r²SCAN+rVV10 predicts that RhSbTeO6 (P-1) has a unit cell volume (36 atoms) of 428.8 Å³ and a volume per atom of 11.91 Å³.
PBEsol gives monoclinic Bi$_{2}$Si$_{2}$O$_{7}$ (C2/m) a unit cell volume of 305.8 Å³, a number of atoms in the cell of 22 and a volume per atom of 13.90 Å³.
PBEsol predicts that tetragonal CaIrCuSi$_{2}$ (I$\bar{4}$m2) has a unit cell volume of 161.4 Å³, a number of formula units Z of 2 and a volume per atom of 16.14 Å³.
PBE gives cubic KYHf$_{2}$O$_{6}$ (Fm$\bar{3}$m) a unit cell volume of 558.5 Å³, a number of atoms in the cell of 40 and a volume per atom of 13.96 Å³.